DFT results

Formula & Symmetry & Functional & Cohesive energy [eV per atom] \\
\hline
NiLu & Pnma, No. 62 & r²SCAN & 4.91 \\